Computed values

compound  space group  functional  result
C$_{6}$MoW$_{5}$  P$\bar{6}$2m  r2SCAN  cell volume 124.8 Å³; number of formula units Z 1; volume per atom 10.40 Å³
Nb$_{3}$S$_{8}$Sn  P$\bar{4}$m2  PET-OMat-S (machine-learned potential)  unit-cell volume (12 atoms) 240.9 Å³
Co$_{3}$Fe$_{2}$Pd$_{2}$  C2/m  PBEsol  conventional cell volume 168.3 Å³; number of atoms in the cell 14
Cd4HgSe5  I-4m2  rSCAN  unit cell volume 580.8 Å³; number of formula units Z 2; volume per atom 29.04 Å³
Ni$_{5}$Pt$_{2}$  C2/m  SevenNet-l3i5 (machine-learned potential)  unit cell volume 172.8 Å³; number of formula units Z 2
Heusler GaMnRu$_{2}$  Fm$\bar{3}$m  vdW-DF2  volume of the conventional unit cell (16 atoms) 230.9 Å³; volume per atom 14.43 Å³
Nb2Sn5  C2/m  r2SCAN+rVV10  cell volume (42 atoms) 961.8 Å³
Mn3Co20B6  Fm-3m  r2SCAN  unit cell volume (116 atoms) 1139 Å³
Cd$_{2}$GeO$_{6}$Sn  R3  PBEsol  cell volume (hexagonal axes) 342.2 Å³; number of atoms in the cell 30
Ag$_{2}$GaLuSe$_{2}$Te$_{2}$  C2  PET-MAD-S 1.6 (machine-learned potential)  unit cell volume (Z = 2) 476.2 Å³
rock-salt scandium phosphide  -  rSCAN  conventional cell volume 149.9 Å³; number of atoms in the cell 8
CsAsTeO6  P312  r2SCAN  conventional cell volume 150.8 Å³; number of atoms in the cell 9
GdLa$_{3}$O$_{6}$  P3m1  r2SCAN  conventional cell volume 158.8 Å³; number of formula units Z 1; volume per atom 15.88 Å³
D03 triiron silicide  -  r2SCAN+rVV10  volume of the conventional unit cell (Z = 4) 175.9 Å³
Ce$_{2}$N$_{6}$TaW  P2$_{1}$/c  r2SCAN  cell volume 248.2 Å³; number of formula units Z 2; volume per atom 12.41 Å³
CNbTi  I4$_{1}$md  PBEsol  cell volume V 319.3 Å³; number of atoms in the cell 24